Simulation summary

According to r²SCAN+rVV10, Ca₂La₄Sn₂CN (I4/mmm, #139) has a cell volume V of 526.5 Å³ and a number of atoms in the cell of 20. According to r²SCAN, AcCuOS (P4/nmm) has a unit cell volume of 145.2 Å³ and a number of formula units Z of 2.